{"compound": "GaAl2Te3", "space_group": "#12", "system": "freestanding sheet, 2 layers", "method": "MACE-MPA-0+D3(BJ) (machine-learned potential)", "energy of cleavage [J/m²]": 0.3}